DFT results

Task: estimate the r²SCAN+rVV10 result for La2SI2 (R-3m, no. 166).
Answer: formation energy -2.02 eV/atom

Q: What does optB88-vdW give for 1T-niobium ditelluride (remark: doubtful: it includes the strain energy of another functional's geometry)?
A: The formation energy is -0.42 eV/atom.